Simulation summary

Crystal, Space group, Functional, Remark, Result
Sm2RuGe, Amm2, DFT-r2SCAN, 4f moments left out, magnetic moment 0.00 μB per formula unit
FeCuAl intermetallic, P4/nmm, SCAN+rVV10, -, net moment 2.30 μB/formula unit